DFT results

1. Nb5 S8 in No. 12: r2SCAN+rVV10 unit cell volume (26 atoms) 474.2 Å³
2. demicheleite-(Cl) (BiSCl): PET-OMat-S+D3(BJ) (machine-learned potential) unit cell volume 303.3 Å³, number of formula units Z 4, volume per atom 25.28 Å³
3. Na3 O6 Rh1 Y2 in No. 12: r²SCAN unit cell volume (Z = 2) 303.6 Å³
4. Al1 O6 Sr2 Ta1 in No. 12: PET-OMat-S (machine-learned potential) unit cell volume (Z = 2) 242.9 Å³, volume per atom 12.15 Å³
5. Al8 Ir1 Pt4 Rh1 in No. 10: PBEsol unit cell volume (Z = 1) 210.6 Å³, volume per atom 15.04 Å³
6. Cs1 Ir1 Se2 in No. 160: SevenNet-l3i5 (machine-learned potential) unit cell volume (hexagonal axes) 320.8 Å³, number of formula units Z 3
7. Mo1 O3 Y1 in No. 62: PET-OMat-S (machine-learned potential) (remark: not the ground state) unit cell volume (Z = 4) 256.1 Å³
8. Al1 Au2 Ga1 in No. 160: r²SCAN unit cell volume (hexagonal axes) 217.2 Å³, number of formula units Z 3, volume per atom 18.10 Å³
9. Hf4GaPN2 in P-6m2: r²SCAN unit cell volume (8 atoms) 120.0 Å³
10. B4 Ge1 O8 in No. 5: r²SCAN unit cell volume (Z = 2) 240.0 Å³
11. LiYTe2 in R-3m: r²SCAN unit cell volume (hexagonal axes) 348.0 Å³, number of formula units Z 3
12. Ti2PtS4Se2 in C2/m: r2SCAN+D3(BJ) unit cell volume 363.7 Å³, number of atoms in the cell 18
13. Nb1 Sn2 Te8 Zr1 in No. 6: rev-vdW-DF2 unit cell volume 372.1 Å³, number of atoms in the cell 12
14. Pd2 Ti1 Zn1 in No. 225: r²SCAN unit cell volume 235.4 Å³, number of atoms in the cell 16
15. Pb4 S2 Sn1 Te3 in No. 12: LDA unit cell volume 587.6 Å³, number of atoms in the cell 20
16. YInBi2 in P4/mmm: PBEsol unit cell volume 111.7 Å³, number of formula units Z 1, volume per atom 27.92 Å³
17. Au3 Pt1 in No. 25: PBEsol unit cell volume 65.96 Å³, number of atoms in the cell 4, volume per atom 16.49 Å³
18. Cr1 N3 Nb1 Ti1 in No. 156: PET-OMat-S (machine-learned potential) unit cell volume (Z = 1) 58.68 Å³
19. fcc K: LDA unit cell volume (4 atoms) 247.2 Å³
20. spinel CdCr2Se4 in Fd-3m: PBEsol unit cell volume (56 atoms) 1217 Å³, volume per atom 21.73 Å³
21. ordered Sn₀.₂₅Si₀.₇₅ in No. 115: GFN1-xTB (tight binding) unit cell volume (4 atoms) 96.37 Å³
22. Co1 Ni2 Pd1 Si8 in No. 8: PBEsol unit cell volume 323.6 Å³, number of atoms in the cell 24
23. ordered Ba₀.₅Sr₀.₅TiO₃ in No. 6: MACE-MPA-0 (machine-learned potential) unit cell volume 128.9 Å³, number of atoms in the cell 10
24. Cs2 H5 In1 in No. 123: PBEsol unit cell volume (Z = 1) 167.5 Å³
25. Hg1 Na2 Si1 Te4 in No. 121: r2SCAN+rVV10 unit cell volume (16 atoms) 468.6 Å³, volume per atom 29.29 Å³
26. alpha-Sm: revPBE unit cell volume (hexagonal axes, 9 atoms) 315.6 Å³
27. L12 Pt₃Lu: PET-OMAD-S (machine-learned potential) unit cell volume (Z = 1) 65.63 Å³
28. Hf3As4 in I-43d: r²SCAN unit cell volume (Z = 4) 530.8 Å³, volume per atom 18.96 Å³
29. Al1 P2 Y1 in No. 156: vdW-DF2 unit cell volume 109.2 Å³, number of atoms in the cell 4
30. Hf5 Se4 in No. 87: PBEsol unit cell volume (Z = 2) 369.2 Å³, volume per atom 20.51 Å³
31. V-phase Nb₄Ni₄Si₇: r²SCAN unit cell volume (60 atoms) 784.8 Å³
32. Al3 Au4 in No. 139: r²SCAN unit cell volume 231.0 Å³, number of atoms in the cell 14